First-principles data

## Nb3Ru (space group Cmcm, no. 63), under biaxial strain of +1% in the (001) plane
PET-OMAD-S (machine-learned potential) results
energy relative to the unstrained cell: 2.547 meV/atom
mean in-plane stress, positive in tension: 2.477 GPa

## Fe3B (space group I-42m, no. 121), under biaxial strain of -2.4% in the (100) plane
hybrid DFT (HSE06) results
remark: doubtful
energy relative to the unstrained cell: 7.938 meV/atom
mean in-plane stress, positive in tension: -5.332 GPa